K2ZrO3 (Cmmm, #65) / r2SCAN / volume of the unit cell 191.8 Å³ / number of formula units Z 2 / volume per atom 15.99 Å³
LaAg2Al2 (I4/mmm, #139) / r²SCAN+D3(BJ)+SOC / volume of the unit cell (Z = 2) 210.9 Å³
CoAgNi5 (R3m, #160) / r2SCAN / volume of the unit cell (hexagonal axes, 21 atoms) 243.3 Å³ / volume per atom 11.59 Å³
Ta3Pb3SeS5 (P31m, #157) / PBE / volume of the unit cell (Z = 1) 273.0 Å³
Sc4SbTe3 (Fmmm, #69) / MACE-MPA-0 (machine-learned potential) / volume of the unit cell 822.3 Å³ / number of atoms in the cell 32 / volume per atom 25.70 Å³
AgIO3 (Pca21, #29) / BEEF-vdW (remark: it relaxed far from the starting structure) / volume of the unit cell 701.2 Å³ / number of atoms in the cell 40 / volume per atom 17.53 Å³
NiS2O6F2 (P-3, #147) / r²SCAN+U / volume of the unit cell 146.5 Å³ / number of formula units Z 1
LaCoO3 (Pnma, #62) / r²SCAN+U / volume of the unit cell (Z = 4) 238.6 Å³ / volume per atom 11.93 Å³